Calculated properties

LDA run on Sr2In3Bi2 [C2/m] finished: conventional cell volume (Z = 2) = 422.8 Å³
r²SCAN run on Mg7SnSb8F40 [P1] finished: conventional cell volume = 791.8 Å³, number of atoms in the cell = 56, volume per atom = 14.14 Å³